Simulation summary

Ia-3 Lu2O3(110) on F-43m ZnSe(110); r²SCAN+rVV10; W_sep: 0.701 J/m²; closest atomic contact across the interface: 1.93 Å; interface dipole: -1.60 eV
melt-quenched amorphous Sb₀.₃₉Te₀.₆₁; r²SCAN with HSE06's shift (remark: a learned potential made the glass; this method failed a lab check: Tauc gap, between like materials); calculated E_Tauc: 0.599 eV
Ba₃ZnW₂O₉ (C2); r²SCAN+U; per-atom electron population of the occupied Ba(5p) states: 5.9; barium 5p band centre (filled states only, valence band top at zero): -12.51 eV; per-atom electron population of the occupied Zn(3d) states: 9.9; zinc 3d band centre (filled states only, valence band top at zero): -6.40 eV; per-atom electron population of the occupied W(5d) states: 3.3; tungsten 5d band centre (filled states only, valence band top at zero): -5.22 eV
NbMn₂Co₄Sn₄ (P4/mmm); r²SCAN; formation enthalpy: 0.09 eV/atom